## vanadium ruthenium phosphide (VRuP) (Pmmn)
DFT-PBEsol results
volume of the conventional unit cell: 382.5 Å³
number of formula units Z: 10

## Al3B5N8 (Cm)
PET-OMat-S (machine-learned potential) results
cell volume (Z = 2): 245.0 Å³

## Al2B3N4P (Imm2)
DFT (LDA) results
volume of the unit cell: 171.6 Å³
number of atoms in the cell: 20

## NaCd13 intermetallic (Fm-3c)
PET-OMat-S (machine-learned potential) results
conventional cell volume (112 atoms): 2773 Å³

## TlAl2TeBr5 (P1)
HSEsol results
unit-cell volume (18 atoms): 627.1 Å³
volume per atom: 34.84 Å³

## barium bismuth chloride (Ba4BiCl5) (Immm)
DFT-r2SCAN results
unit cell volume: 774.0 Å³
number of formula units Z: 2

## Ag5Mg intermetallic (R32)
PET-MAD-S 1.6 (machine-learned potential) results
conventional cell volume (hexagonal axes, 18 atoms): 315.5 Å³

## NaScTi2O6 (R3)
DFT-PBEsol results
unit cell volume (hexagonal axes, Z = 3): 324.6 Å³

## calcium zinc silicide (Ca2ZnSi) (Amm2)
DFT-r2SCAN results
unit cell volume: 201.5 Å³
number of atoms in the cell: 8

## Ru3Pd3Al5Ga intermetallic (Cmm2)
DFT-PBEsol results
unit-cell volume: 327.3 Å³
number of formula units Z: 2

## titanium platinum silicide (Ti5Pt3Si8) (Pm)
rev-vdW-DF2 results
cell volume V: 240.7 Å³
number of atoms in the cell: 16
volume per atom: 15.04 Å³

## half-Heusler YPdSb (F-43m)
DFT (LDA) results
cell volume V: 271.0 Å³
number of atoms in the cell: 12
volume per atom: 22.59 Å³

## LiBSiO4 (I-4)
DFT-HSE06 results
cell volume V (14 atoms): 132.3 Å³
volume per atom: 9.450 Å³

## HgGa4P4Se (R3m)
GAM results
cell volume V (hexagonal axes, Z = 3): 680.2 Å³

## yttrium scandium oxide (YScO3) (R-3)
DFT-r2SCAN results
unit cell volume (hexagonal axes, 30 atoms): 391.2 Å³

## Sc3SeS2 (Immm)
DFT-r2SCAN results
conventional cell volume: 222.8 Å³
number of atoms in the cell: 12

## D023 HfAl3
BEEF-vdW results
unit cell volume: 274.1 Å³
number of formula units Z: 4

## LiY(BH4)4 (P-42m)
r2SCAN+rVV10 results
unit cell volume (Z = 1): 207.9 Å³

## rock-salt PbTe (Fm-3m)
DFT-r2SCAN results
conventional cell volume (Z = 4): 279.2 Å³

## PbTi3O7 (P21/m)
DFT-HSE06 results
volume of the unit cell (22 atoms): 266.4 Å³
volume per atom: 12.11 Å³

## In6TeS5 (Cm)
rVV10 results
unit cell volume: 703.8 Å³
number of formula units Z: 2
volume per atom: 29.32 Å³

## Be2Mg3Se2Te3 (R3m)
DFT-HSE06 results
cell volume V (hexagonal axes): 785.9 Å³
number of formula units Z: 3

## AgIrF7 (Imma)
DFT-r2SCAN results
conventional cell volume: 599.4 Å³
number of formula units Z: 4

## Nb2MoAl7Co (Cm)
vdW-DF2 results
cell volume V (Z = 2): 351.1 Å³
volume per atom: 15.96 Å³

## ordered Hg0.5Zn0.5Cl2 (I-4)
r2SCAN+D4 results
volume of the conventional unit cell (12 atoms): 323.0 Å³

## RbAg2SbS4 (P3_221)
BLYP results
remark: it relaxed far from the starting structure
volume of the conventional unit cell (24 atoms): 767.8 Å³

## lithium boride (LiB) (P-42m)
DFT-r2SCAN results
conventional cell volume (Z = 9): 172.8 Å³

## zirconium silicide (ZrSi) (Pm-3m)
DFT-PBEsol results
volume of the unit cell (Z = 1): 35.34 Å³

## RuFeCoGa intermetallic (F-43m)
DFT-HSE06 results
cell volume V: 204.0 Å³
number of atoms in the cell: 16

## Mn3SiSe5 (P2_1)
r2SCAN+rVV10 results
unit cell volume (36 atoms): 810.0 Å³
volume per atom: 22.50 Å³

## KCN (C2/m)
DFT-r2SCAN results
unit cell volume (24 atoms): 518.6 Å³
volume per atom: 21.61 Å³

## WB2C2 (P6_3/mmc)
DFT-HSE06 results
volume of the conventional unit cell: 78.50 Å³
number of atoms in the cell: 10
volume per atom: 7.850 Å³